{"formula": "NiAl6", "sg": "Cmcm", "xc": "DFT-r2SCAN", "absorption cross section per particle volume (C_abs/V) for a small sphere immersed in water, 400 to 700 nm [μm²/μm³]": 7.4, "absorption cross section per particle volume (C_abs/V) for a small sphere immersed in water, 700 to 1350 nm [μm²/μm³]": 1.5}
{"formula": "W11V5", "sg": "#123", "xc": "DFT-r2SCAN", "absorption cross section per particle volume (C_abs/V) for a small sphere immersed in water, 400 to 700 nm [μm²/μm³]": 11, "absorption cross section per particle volume (C_abs/V) for a small sphere immersed in water, 700 to 1350 nm [μm²/μm³]": 4.3}
{"formula": "Mg5Ca6Sr", "sg": "#65", "xc": "DFT-r2SCAN", "absorption cross section per particle volume (C_abs/V) for a small sphere immersed in water, 400 to 700 nm [μm²/μm³]": 44, "absorption cross section per particle volume (C_abs/V) for a small sphere immersed in water, 700 to 1350 nm [μm²/μm³]": 4.9}
{"formula": "Ca2Rh3Ga", "sg": "R-3m", "xc": "DFT-r2SCAN", "absorption cross section per particle volume (C_abs/V) for a small sphere immersed in water, 400 to 700 nm [μm²/μm³]": 20, "absorption cross section per particle volume (C_abs/V) for a small sphere immersed in water, 700 to 1350 nm [μm²/μm³]": 4.9}